{"formula": "C11b MoSi₂", "xc": "r²SCAN", "phonon contribution to the Helmholtz free energy (T = 50 K) [meV/atom]": 55, "phonon contribution to the Helmholtz free energy (T = 100 K) [meV/atom]": 54, "phonon contribution to the Helmholtz free energy (T = 200 K) [meV/atom]": 46, "phonon contribution to the Helmholtz free energy (T = 298 K) [meV/atom]": 31, "phonon contribution to the Helmholtz free energy (T = 600 K) [meV/atom]": -57, "phonon contribution to the Helmholtz free energy (T = 1000 K) [meV/atom]": -231}